First-principles data

Crystal  Symmetry  Functional  Result
Ti3InO  Cmcm, #63  r2SCAN+rVV10  unit cell volume 294.6 Å³; number of formula units Z 4; volume per atom 14.73 Å³
purple gold (AuAl2)  -  optB88-vdW  unit cell volume (12 atoms) 228.8 Å³
MoCr5Rh6  P2/m, #10  r2SCAN  unit cell volume (12 atoms) 165.4 Å³
AuCu2In  P4/mmm, #123  PBEsol  unit-cell volume (Z = 1) 60.30 Å³